{"compound": "CdAlCl4", "space_group": "P-1", "method": "r2SCAN+rVV10", "mean Bader basin volume V_Bader of Cd [Å³]": 24.3, "mean Bader basin volume V_Bader of Al [Å³]": 4.5, "mean Bader basin volume V_Bader of Cl [Å³]": 32.7}
{"compound": "TiMo2Sn", "space_group": "Ama2", "method": "DFT (r2SCAN)", "formation enthalpy [eV atom⁻¹]": -0.18}
{"compound": "KBiW2O8", "space_group": "C2/c", "method": "DFT (r2SCAN)", "mean Bader basin volume V_Bader of K [Å³]": 19.3, "mean Bader basin volume V_Bader of Bi [Å³]": 16.5, "mean Bader basin volume V_Bader of W [Å³]": 9.2, "mean Bader basin volume V_Bader of O [Å³]": 13.9}
{"compound": "HfAg3S4", "space_group": "#215", "method": "r2SCAN+rVV10", "unscreened Drude plasma energy [eV]": 1.94, "lowest plasmon frequency [eV]": 0.87, "energy width of the transparent range above the plasmon [eV]": 0.38, "α_s (opaque sample) [%]": 81, "VLT (10 nm film) [%]": 93, "mean imaginary dielectric constant ε₂ due to interband transitions at wavelengths of 800 to 2500 nm": 1.1}
{"compound": "BaAu2Ge2", "space_group": "I4/mmm", "method": "DFT (r2SCAN)", "ε″ (interband, 0.5 eV)": 35, "ε″ (interband, 0.75 eV)": 36, "ε″ (interband, 1 eV)": 28, "ε″ (interband, 1.25 eV)": 17, "ε″ (interband, 1.5 eV)": 12, "ε″ (interband, 2 eV)": 8.2}
{"compound": "Mo2RhPt", "space_group": "Pmm2", "method": "DFT (r2SCAN)", "superconducting gap parameter Δ [meV]": 0.028, "superconducting London penetration depth [nm]": 39, "coherence length ξ [nm]": 3400, "electronic heat capacity coefficient renormalised by electron-phonon coupling [mJ/(K² mol of formula units)]": 6.8, "total density of states at E_F (spin up + spin down) [per eV per atom]": 0.53, "Drude plasma frequency [eV]": 6.0}
{"compound": "RbTc2F11", "space_group": "Ibam", "method": "DFT (r2SCAN)", "average Rb Bader charge [e]": 0.95, "average Tc Bader charge [e]": 2.72, "average F Bader charge [e]": -0.58}
{"compound": "MgSnSSe", "system": "freestanding sheet, in-plane ε_xx = ε_yy = +2.25%", "method": "hybrid DFT (HSE06)", "computed minimum direct band gap [eV]": 2.173}
{"compound": "MgAl2Te3Se", "space_group": "P1", "method": "r2SCAN+rVV10", "44 component of the elastic stiffness tensor in Voigt notation [GPa]": 27.5, "55 component of the elastic stiffness tensor in Voigt notation [GPa]": 27.6, "66 component of the elastic stiffness tensor in Voigt notation [GPa]": 22.5, "14 component of the elastic stiffness tensor in Voigt notation [GPa]": 1.3, "15 component of the elastic stiffness tensor in Voigt notation [GPa]": -3.8, "16 component of the elastic stiffness tensor in Voigt notation [GPa]": 3.3}
{"compound": "rutile stannic oxide", "space_group": "#136", "system": "Ga substituting for Sn paired with Zn substituting for Sn", "method": "PBE0", "remark": "the host may rearrange around Ga_Sn–Zn_Sn(-1)", "E(-1/-2) - E_VBM [eV]": 2.04}
{"compound": "Sr2InNbO6", "space_group": "P21/c", "method": "DFT (r2SCAN)", "per-atom electron population of the occupied O(2p) states": 5.1, "occupied O 2p band center relative to the valence band maximum [eV]": -1.61}
{"compound": "Sn2Pd2TaSc", "space_group": "#31", "method": "DFT (r2SCAN)", "energy above the convex hull [meV per atom]": 9, "E_coh [eV atom⁻¹]": 5.06, "ρ_calc [g/cm³]": 9.10, "formation enthalpy with spin-orbit coupling [eV atom⁻¹]": -0.612}
{"compound": "silver tetrachloroaurate (AgAuCl4)", "space_group": "#15", "method": "r2SCAN + spin-orbit coupling", "remark": "The undoped crystal's own electrons and holes change the coefficient by 10 μV/K or more up to 10¹⁸ per cm³ at 600 K and up to 10¹⁹ at 900 K, and the second set's often at heavier doping and lower temperature too. Those values, of which some even have their sign reversed, hang on the gap, and on giving electrons and holes the same relaxation time. r2SCAN usually makes a gap too narrow. HSE06 gives these bands a gap of 1.83 eV", "intrinsic carrier concentration at 600 K [cm⁻³]": 1.6e+17, "intrinsic carrier concentration at 900 K [cm⁻³]": 4.6e+18}
{"compound": "mercury(I) fluoride (HgF)", "space_group": "#139", "system": "under 8 GPa", "method": "HSE06+D3", "lowest optical phonon frequency at Γ (imaginary shown as negative) [1/cm]": 41.39}
{"compound": "LaPdGaSn", "space_group": "R3m", "system": "on the lattice of LaPdGaAl", "method": "hybrid DFT (HSE06)", "electronic DOS in a window of about ±0.2 eV centered on the Fermi energy [states/eV per atom]": 0.390, "⟨v_F⟩ [10⁵ m/s]": 6.753}
{"compound": "CuNb4C2S", "space_group": "#187", "method": "DFT (r2SCAN)", "average Nb Bader charge [e]": 1.47, "average Cu Bader charge [e]": -0.85, "average C Bader charge [e]": -1.89, "average S Bader charge [e]": -1.26}
{"compound": "ordered VSe1.5Te0.5", "space_group": "#187", "method": "SCAN+rVV10", "electronic DOS in a window of about ±0.4 eV centered on the Fermi energy [states/eV per atom]": 0.306, "spin polarisation of the electronic states near the Fermi level [%]": 11.06, "largest atomic spin magnetic moment [μB]": 1.212}
{"compound": "scandium tellurate (Sc2TeO6)", "space_group": "#150", "method": "DFT (r2SCAN)", "u_rms of Sc along c at 298 K [Å]": 0.067, "298 K rms displacement ⟨u_⊥c²⟩^(1/2) of scandium atoms [Å]": 0.067, "u_rms of Te along c at 298 K [Å]": 0.059, "298 K rms displacement ⟨u_⊥c²⟩^(1/2) of tellurium atoms [Å]": 0.054, "u_rms of O along c at 298 K [Å]": 0.079, "298 K rms displacement ⟨u_⊥c²⟩^(1/2) of oxygen atoms [Å]": 0.076}
{"compound": "YMg (110)/YbHg (110) junction", "method": "r2SCAN+rVV10", "interfacial work of separation [J m-2]": 2.25, "minimum interfacial distance [Å]": 3.09, "contact potential difference Φ(YMg) − Φ(YbHg) [eV]": 0.46}
{"compound": "ordered CsCdBr0.5Cl2.5", "space_group": "#8", "method": "G0W0+BSE", "binding energy E_bind of the lowest momentum-direct exciton [eV]": 0.815, "lowest dipole-allowed exciton energy [eV]": 4.895, "RI at 589 nm (incl. excitons)": 1.799}
{"compound": "La2IrPt3Ge4", "space_group": "P-4m2", "method": "DFT (r2SCAN)", "average La Bader charge [e]": 1.64, "average Ir Bader charge [e]": -0.86, "average Pt Bader charge [e]": -1.17, "average Ge Bader charge [e]": 0.27}
{"compound": "Be2Na4K2O5", "space_group": "#136", "system": "at T = 300 K", "method": "DFT (r2SCAN)", "lattice thermal conductivity [W/mK]": 3.2, "lattice thermal conductivity κ_pure of isotopically pure material [W/mK]": 3.2, "lattice thermal conductivity at a grain size of 100 nm [W/mK]": 2.5, "thermal diffusivity of the lattice [mm²/s]": 1.3, "isochoric heat capacity Cv [MJ/(m³ K)]": 2.42, "specific-heat-weighted anharmonic phonon linewidth in percent of frequency": 3.3}
{"compound": "C10H18N2O7", "space_group": "#7", "system": "(010) surface plane, top layer H (out of CHO), then O (out of CO), HO (out of H2O), H (out of H2O), CH, C (out of CO), CO (out of CHO) and C, from the bulk band edges", "method": "r2SCAN+rVV10", "surface EA [eV]": 1.59}
{"compound": "Al4CoBaSi2", "space_group": "#123", "method": "DFT (r2SCAN)", "small-sphere absorption in water over the 400–700 nm range [μm²/μm³]": 12, "small-sphere absorption in water over the 700–1350 nm range [μm²/μm³]": 5.4}